- AgSbSe2 in R-3m, #166: r2SCAN bulk modulus B0 64 GPa
- NiPd3 in Pnnm, #58: r2SCAN μ_Ni 1.20 Bohr magnetons